Compound	Symmetry	System	Theory	Result
tin selenide (Sn5Se4)	P2_1/c	-	r2SCAN+rVV10	electron density of states mass 0.62 m_e; effective density of conduction states at 300 K 1.2e+19 per cm³; distance to the next conduction band 0.38 eV; hole mass 0.33 m_e; hole density of states mass 0.89 m_e; effective density of valence states at 300 K 2.1e+19 per cm³
Bi2WO6 (BWO)	Aea2	inner-shell 4f electrons of Bi atoms, reference: bismuth, in space group 166	DFT-r2SCAN	binding energy from the valence band top 156.99 eV; binding energy shift -0.01 eV; initial state part of the shift -1.27 eV; screening part of the shift 1.26 eV
HgCd3Se4	P-43m	at 300 K	r2SCAN+rVV10	lattice thermal conductivity 1.1 W/(m K); isotopically pure lattice thermal conductivity 1.1 W/(m K); lattice thermal conductivity in 100 nm grains 0.95 W/(m K); lattice thermal diffusivity 0.80 mm²/s; isochoric heat capacity 1.40 MJ/(m³ K); heat capacity weighted anharmonic linewidth percent of frequency 3.4
Y2FeZn intermetallic	P4/mmm	-	DFT-r2SCAN	mean Bader basin volume (Y) 17.4 Å³; mean Bader basin volume (Fe) 26.4 Å³; mean Bader basin volume (Zn) 26.8 Å³
Pm-3m Fe4N(110) on P63/mcm Ti5Si3(10-10)	-	-	r2SCAN+rVV10	work of separation 4.98 J/m²; shortest distance across 2.34 Å; contact potential 0.35 eV
MnFe6In3GaTiO18	Pnn2	-	r2SCAN+U	magnetisation with spins free to turn 0.12 T; lead of the lowest order, collinear or not, over parallel spins 210 meV per magnetic atom
K6Si2O7	P2_1/c	Vac_Si defect, at the allowed chemical potentials that minimize its formation energy	r2SCAN with HSE06 band edges	formation energy with Fermi level at valence band top (charge -4) 18.48 eV
Y2Ru5Ga9 intermetallic	I4/mmm	-	DFT-r2SCAN	mean Bader basin volume (Y) 14.6 Å³; mean Bader basin volume (Ru) 18.5 Å³; mean Bader basin volume (Ga) 14.4 Å³
barium phosphide (BaP2)	P2_1/c	-	r2SCAN+rVV10 shifted to the HSE06 gap	calculated onset above band gap 0.38 eV; onset of direct absorption at 10 per μm 1.99 eV; direct absorption at 589 nm 16 per μm; efficiency of an ideal solar cell 0.5 μm thick by direct absorption 25.5 %
Bi2Se3O10 (110) (C2/c) on an YOF (01-12) (R-3m) substrate	-	-	r2SCAN+rVV10 with HSE06 band edges	valence offset (film less substrate) 0.395 eV
LiCaCuSiS4	I-4	-	a fit to the RPA's screening (on r2SCAN's bands)	inverse range of the screening 1.27 Å⁻¹
mercury ruthenium oxide (HgRu2O6)	P-31m	-	DFT-r2SCAN	sizes of spin moments (with spin-orbit coupling, Ru) 1.37 μB